| formula | space group | functional | inverse range of the screening [Å⁻¹] |
|---|---|---|---|
| Mg3MoN4 | C2 | a fit to the RPA's screening (on r2SCAN's bands) | 1.41 |
| Sr3Ga2As4 | C2/c | a fit to the RPA's screening (on r2SCAN's bands) | 1.19 |
| Ga2 O11 Si4 | #2 | a fit to the RPA's screening (on r2SCAN's bands) | 1.36 |
| sodium niobate | #161 | a fit to the RPA's screening (on r2SCAN's bands) | 1.35 |